DFT-r2SCAN gives C1 O1 Zr4 [Pnc2, #30] a R at λ = 450 nm of 44 %, a R at λ = 550 nm of 46 %, a R at λ = 633 nm of 47 % and a R at λ = 650 nm of 47 %.